Simulation summary

MACE-MPA-0 (machine-learned potential) run on ScInSi2O7 in C2 finished: volume of the conventional unit cell = 268.1 Å³, number of atoms in the cell = 22, volume per atom = 12.19 Å³
PET-OMAD-S (machine-learned potential) run on trigonal Hf2ZrC3 in P-3m1 finished: unit cell volume = 74.43 Å³, number of atoms in the cell = 6, volume per atom = 12.41 Å³
DFT-r2SCAN run on orthorhombic TiTa3Ni12 in Fmm2 finished: conventional cell volume (64 atoms) = 759.0 Å³
DFT-r2SCAN run on YRhZnSi in Pnnm finished: unit cell volume = 281.9 Å³, number of formula units Z = 4, volume per atom = 17.62 Å³
DFT-PBE run on TaSbO5 in I4mm finished: cell volume V (14 atoms) = 269.0 Å³
DFT-r2SCAN run on Fe3Pt7 in P4/mmm finished: unit cell volume (20 atoms) = 290.2 Å³, volume per atom = 14.51 Å³
GFN1-xTB (tight binding) run on trigonal Sn7Si5 in P3m1 finished: unit cell volume (Z = 1) = 343.0 Å³, volume per atom = 28.58 Å³
DFT-PBE run on Tb3Mn4Ge2Si2 in Immm finished: cell volume V (22 atoms) = 405.2 Å³, volume per atom = 18.42 Å³
MACE-MPA-0+D3(BJ) (machine-learned potential) run on ZrTeHBr in R3m finished: volume of the unit cell (hexagonal axes, Z = 3) = 248.1 Å³
DFT-HSE06 run on triclinic Cs16Li16Co7BO32 in P1 finished: unit-cell volume = 1192 Å³, number of formula units Z = 1
DFT-PBEsol run on orthorhombic Ti2TaAl3 in Cmmm finished: unit cell volume = 190.9 Å³, number of atoms in the cell = 12
MS2 run on orthorhombic In2GaP2As in Imm2 finished: conventional cell volume (12 atoms) = 296.1 Å³